First-principles data

Calculations on Sr4FeSbO8 (space group Cmmm) with r2SCAN+U yield a ΔHf of -2.65 eV atom⁻¹.
Calculations on Co3PtSe8 (space group C2/m) with r2SCAN+rVV10 yield a ΔHf of -0.34 eV atom⁻¹.
Calculations on Ca2PdPt3Sn4 (space group P-4m2) with r2SCAN yield a ΔHf of -0.79 eV atom⁻¹.
Calculations on BaAcInS4 (space group P2_1/m) with r2SCAN+rVV10 yield a ΔHf of -1.88 eV atom⁻¹.
Calculations on SrCuAsF (space group P4/nmm) with HSE06 (remark: doubtful: it includes the strain energy of another functional's geometry) yield a ΔHf of -1.85 eV atom⁻¹.
Calculations on Li6Nb4Mn5H30 (space group I-4) with r2SCAN yield a ΔHf of -0.22 eV atom⁻¹.
With r2SCAN, we obtain for La6Pd2N (space group P21/c) a ΔHf of -0.72 eV atom⁻¹.
With PET-OMat-S+D3(BJ) (machine-learned potential), we obtain for LiNaPb2Br5Cl (space group P1) a ΔHf of -1.46 eV atom⁻¹.